{"compound": "CdLaScZn", "space_group": "I-4m2, No. 119", "system": "with the lattice vectors of MgLaScCd", "method": "vdW-DF2", "density of states within about 0.2 eV of the Fermi energy [states/eV per atom]": 1.408, "average electron speed at the Fermi level [10⁵ m/s]": 2.351}
{"compound": "Ca2LaNi3Pt6", "space_group": "R-3m, No. 166", "method": "r2SCAN + spin-orbit coupling", "mL(Pt) with spins along the a direction [Bohr magnetons]": 0.030}
{"compound": "La3MgPt", "space_group": "C2/m", "method": "r2SCAN", "cell volume per atom [Å3/atom]": 31}
{"compound": "Ca2CoZnN", "space_group": "P4/mmm", "method": "r2SCAN", "σ_abs/V for a small spherical nanoparticle in water at λ = 400–700 nm [μm²/μm³]": 26, "σ_abs/V for a small spherical nanoparticle in water at λ = 700–1350 nm [μm²/μm³]": 9.7}